With r2SCAN+rVV10, we obtain for C8H6N3NaO2 [C2/c, no. 15] a volume of the unit cell (Z = 8) of 1574 Å³ and a volume per atom of 9.840 Å³. With DFT (r2SCAN), we obtain for LaLiCu2Ni2 [P-3m1, no. 164] a unit cell volume of 94.16 Å³, a number of atoms in the cell of 6 and a volume per atom of 15.69 Å³. Calculations on Au2Ta21C7S28 [R3, no. 146] with DFT (r2SCAN) yield a conventional cell volume (hexagonal axes) of 3466 Å³, a number of formula units Z of 3 and a volume per atom of 19.92 Å³. With r2SCAN+rVV10, we obtain for Y2W3O12 [C2/c, no. 15] a volume of the conventional unit cell (Z = 4) of 900.3 Å³. Calculations on Mn2NiAl [I-4m2, no. 119] with r2SCAN+rVV10 yield a unit cell volume (8 atoms) of 99.92 Å³. With DFT (r2SCAN), we obtain for LaAgZnAsP [P3m1, no. 156] a cell volume V of 109.4 Å³, a number of formula units Z of 1 and a volume per atom of 21.87 Å³. With DFT (r2SCAN), we obtain for Ti2TaPd3Si3 [Amm2, no. 38] a conventional cell volume (18 atoms) of 267.4 Å³. Calculations on 6H-perovskite LiBa3Os2O9 with DFT (r2SCAN) yield a conventional cell volume of 411.9 Å³ and a number of atoms in the cell of 30. With DFT (PBEsol), we obtain for TaMoO4 [P-42_1m, no. 113] a unit cell volume (Z = 2) of 135.7 Å³. Calculations on Lu2Rh3Ge [R-3m, no. 166] with DFT (r2SCAN) yield a cell volume V (hexagonal axes) of 306.5 Å³ and a number of atoms in the cell of 18. Calculations on PdInBi3 [C2/m, no. 12] with r2SCAN+rVV10 yield a conventional cell volume of 546.0 Å³ and a number of atoms in the cell of 20. Calculations on NaW3Te3 [P6_3/m, no. 176] with r2SCAN+rVV10 yield a unit cell volume of 344.5 Å³, a number of formula units Z of 2 and a volume per atom of 24.61 Å³. With DFT (LDA), we obtain for GaBAsP [R3m] a volume of the conventional unit cell (hexagonal axes, 12 atoms) of 197.2 Å³. With DFT (r2SCAN), we obtain for NaPdZn [P2/m, no. 10] a cell volume V of 1695 Å³ and a number of atoms in the cell of 78. Calculations on cubic GeTe with DFT (PBEsol) yield a unit cell volume of 205.6 Å³, a number of formula units Z of 4 and a volume per atom of 25.70 Å³. Calculations on HfFeIrGa [F-43m, no. 216] with DFT (PBEsol) yield a unit-cell volume of 228.4 Å³, a number of formula units Z of 4 and a volume per atom of 14.27 Å³. Calculations on NiAu6 [R-3m, no. 166] with EAM (force field) yield a volume of the conventional unit cell (hexagonal axes, Z = 3) of 344.4 Å³. With SevenNet-l3i5 (machine-learned potential), we obtain for Au2SrSnO4 [P-3m1, no. 164] a cell volume of 142.5 Å³ and a number of atoms in the cell of 8. Calculations on La2GeS5 [Pbam] with DFT (r2SCAN) yield a unit cell volume (Z = 2) of 349.6 Å³ and a volume per atom of 21.85 Å³. With PW91, we obtain for NaNbO3 [R3m] a unit cell volume (hexagonal axes) of 190.9 Å³ and a number of formula units Z of 3. With r2SCAN+U+rVV10, we obtain for CoCO3F [P-1] a volume of the unit cell of 818.6 Å³ and a number of atoms in the cell of 72. Calculations on ZrCrCN [P3m1, no. 156] with PET-OMat-S (machine-learned potential) yield a volume of the unit cell (Z = 1) of 44.67 Å³ and a volume per atom of 11.17 Å³. With DFT (r2SCAN), we obtain for Ni3InSnS2 [C2/m, no. 12] a conventional cell volume of 471.8 Å³ and a number of atoms in the cell of 28. Calculations on YSc3O6 [R3] with PET-OMat-S (machine-learned potential) yield a cell volume V (hexagonal axes, Z = 3) of 377.3 Å³.